Simulation summary

SevenNet-0 (machine-learned potential) gives SiGe2 in C2221 a Debye temperature ΘD from the average sound velocity of 227.7 K. GGA-PBEsol gives potassium hexafluoroniobate (KNbF6) in Fm-3m a lowest optical phonon frequency at Γ (imaginary shown as negative) of 20.80 cm⁻¹.